formula  space group  theory  result
FeCuPb<sub>2</sub>Sr<sub>2</sub>O<sub>6</sub>  Pmc2<sub>1</sub>, #26  r2SCAN+U  volume of the conventional unit cell (Z = 2) 375.8 Å³
V<sub>2</sub>TiLi<sub>2</sub>O<sub>6</sub>  C2/m, #12  r2SCAN+U  conventional cell volume 217.8 Å³; number of formula units Z 2